Formula, Symmetry, Case, Method, Remark, E − E(C2 ordering) [meV/atom]
Be2Ge2PSbAs2, Pm, P1 order with 50% unlike pairs, r2SCAN+rVV10, doubtful: it includes the strain energy of another functional's geometry, 59.12